According to DFT-PBEsol, GeSi3C3 [#160] has a unit-cell volume (hexagonal axes, 42 atoms) of 504.6 Å³.

At the r2SCAN+U level, Li2FeTcO6 [#146] shows a cell volume (hexagonal axes) of 293.1 Å³ and a number of formula units Z of 3.

At the rev-vdW-DF2 level, Na4NCl [#187] shows a unit cell volume of 117.5 Å³, a number of formula units Z of 1 and a volume per atom of 19.59 Å³.

At the DFT-r2SCAN level, Mg29Zn8Sc2O40 [#25] shows a volume of the conventional unit cell (79 atoms) of 756.8 Å³.

According to DFT-r2SCAN, LiAl3In2S4Se4 [#81] has a unit cell volume (14 atoms) of 341.3 Å³ and a volume per atom of 24.38 Å³.

At the TM level, CsLiZnO2 [P3m1] (remark: doubtful: the cell isn't fully relaxed) shows a unit cell volume (Z = 1) of 73.69 Å³.

According to DFT-r2SCAN, Sc2Ti2O7 [#227] has a unit cell volume of 946.5 Å³, a number of formula units Z of 8 and a volume per atom of 10.76 Å³.

According to DFT-PBEsol, YSc2AlN4 [#47] has a conventional cell volume (Z = 1) of 90.52 Å³.

According to PET-OMat-S (machine-learned potential), PdAu4In [#2] has a unit-cell volume (6 atoms) of 108.1 Å³.

At the PET-OMAD-S (machine-learned potential) level, AlBAsSb [R3m] shows a cell volume V (hexagonal axes, 12 atoms) of 244.1 Å³.

According to WC, Rb3KI4 [#65] has a cell volume V of 757.2 Å³ and a number of formula units Z of 2.

At the DFT-PBE level, CaCu5-type SrPt5 shows a unit-cell volume (6 atoms) of 114.4 Å³.

According to r2SCAN+D4, Bi2OS2 [#12] has a cell volume V of 481.4 Å³ and a number of formula units Z of 4.

At the DFT-r2SCAN level, CaYAuSi3 [#69] shows a cell volume of 976.3 Å³ and a number of atoms in the cell of 48.

At the optPBE-vdW level, Ag8In3Sn [#160] shows a conventional cell volume (hexagonal axes) of 764.3 Å³, a number of formula units Z of 3 and a volume per atom of 21.23 Å³.

At the r2SCAN+D3(BJ) level, CdI2-type HfS2 shows a unit cell volume of 66.55 Å³ and a number of atoms in the cell of 3.